We ran r2SCAN on ScLiSb [F-43m, cubic] and found that its conventional cell volume is 246.0 Å³ and its number of atoms in the cell is 12.

When Sb2STe2 [R3m, rhombohedral] is calculated with MACE-MPA-0+D3(BJ) (machine-learned potential), the conventional cell volume (hexagonal axes, 15 atoms) is 425.8 Å³.

When Sn8Ni3CoPd2 [P1, triclinic] is calculated with PBEsol, the conventional cell volume is 257.1 Å³, the number of atoms in the cell is 14 and the volume per atom is 18.36 Å³.

We ran r2SCAN+rVV10 on γ-nickel and found that its conventional cell volume (4 atoms) is 41.64 Å³ and its volume per atom is 10.41 Å³.

We ran PBEsol on PbCdS2 [Pmn21] and found that its conventional cell volume is 188.8 Å³ and its number of formula units Z is 2.

We ran MACE-MPA-0+D3(BJ) (machine-learned potential) on In3ScSe4Te2 [Cm, monoclinic] and found that its conventional cell volume is 573.7 Å³ and its number of formula units Z is 2.

When AlB3N2P2 [P-6m2] is calculated with GFN1-xTB (tight binding) (remark: doubtful: it relaxed to a cell whose proportions differ from the given one's by over 8%), the conventional cell volume is 88.08 Å³, the number of atoms in the cell is 8 and the volume per atom is 11.01 Å³.

When NbLuSe4 [C2/c, monoclinic] is calculated with N12, the conventional cell volume is 558.3 Å³, the number of atoms in the cell is 24 and the volume per atom is 23.26 Å³.

When ScRbSe2 [R-3m, rhombohedral] is calculated with r2SCAN, the conventional cell volume (hexagonal axes, 12 atoms) is 331.2 Å³.

When CsScI3 [P63/mmc] is calculated with r2SCAN, the conventional cell volume is 418.1 Å³ and the number of atoms in the cell is 10.

When Cd13Cs [Fm-3c, cubic] is calculated with r2SCAN, the conventional cell volume is 2708 Å³, the number of formula units Z is 8 and the volume per atom is 24.18 Å³.

We ran r2SCAN on Pd8SbP [P-4, tetragonal] and found that its conventional cell volume (10 atoms) is 158.1 Å³.

We ran PET-OMat-S (machine-learned potential) on RhSnBaGe2 [Fmm2, orthorhombic] and found that its conventional cell volume is 472.3 Å³ and its number of atoms in the cell is 20.

We ran r2SCAN+rVV10 on C14H26NiO6 [P-1, triclinic] and found that its conventional cell volume is 379.2 Å³ and its number of formula units Z is 1.

When SnBi2S4 [R-3m, rhombohedral] is calculated with r2SCAN+rVV10, the conventional cell volume (hexagonal axes, Z = 3) is 543.7 Å³ and the volume per atom is 25.89 Å³.

We ran PBEsol on Zn3HgCdS5 [R3m, rhombohedral] and found that its conventional cell volume (hexagonal axes) is 644.4 Å³ and its number of formula units Z is 3.

When hcp yttrium is calculated with PET-OMat-S (machine-learned potential), the conventional cell volume (2 atoms) is 65.72 Å³.

When copper chromium disulfide [R-3m, rhombohedral] is calculated with PBEsol, the conventional cell volume (hexagonal axes, 12 atoms) is 211.1 Å³.

When OsNaO3 [P21/m, monoclinic] is calculated with PBEsol, the conventional cell volume (20 atoms) is 216.4 Å³ and the volume per atom is 10.82 Å³.

When Sn3Hf5 [P63/mcm, hexagonal] is calculated with r2SCAN, the conventional cell volume (Z = 2) is 349.1 Å³.

We ran PBE on Al2Ti3B4N3 [P-3m1, trigonal] and found that its conventional cell volume is 104.9 Å³, its number of atoms in the cell is 12 and its volume per atom is 8.740 Å³.

We ran WC on AgPdHf [I4mm, tetragonal] and found that its conventional cell volume is 103.7 Å³ and its number of formula units Z is 2.

We ran r2SCAN+rVV10 on KNa2Mg2H7 [I4/mmm] and found that its conventional cell volume (24 atoms) is 297.8 Å³.

We ran r2SCAN on LiMn2Ir4Si2 [I4/mmm] and found that its conventional cell volume (18 atoms) is 267.7 Å³.

We ran r2SCAN on dialuminum tritelluride [P42/mnm, tetragonal] and found that its conventional cell volume is 681.0 Å³, its number of formula units Z is 4 and its volume per atom is 34.05 Å³.

When Zn8IrCu3 [Pm-3m, cubic] is calculated with r2SCAN+SOC, the conventional cell volume is 189.0 Å³ and the number of atoms in the cell is 12.

We ran PBE on wurtzite magnesium telluride [P63mc, hexagonal] and found that its conventional cell volume is 138.1 Å³, its number of atoms in the cell is 4 and its volume per atom is 34.52 Å³.

We ran HSE06 on TaHf4ScO12 [P21212, orthorhombic] and found that its conventional cell volume (Z = 2) is 434.2 Å³.

We ran PET-OMat-S+D3(BJ) (machine-learned potential) on Zn2SeS [P-4m2, tetragonal] and found that its conventional cell volume is 84.08 Å³ and its number of formula units Z is 1.

When PuPaO4 [I41/amd, tetragonal] is calculated with r2SCAN, the conventional cell volume is 322.8 Å³ and the number of formula units Z is 4.

We ran HSE06+D3 on Hg3Tl2Se3S [P-1, triclinic] and found that its conventional cell volume (Z = 2) is 469.8 Å³ and its volume per atom is 26.10 Å³.

When Ge2Sc2Te5 [P-3m1, trigonal] is calculated with rVV10, the conventional cell volume is 267.8 Å³ and the number of formula units Z is 1.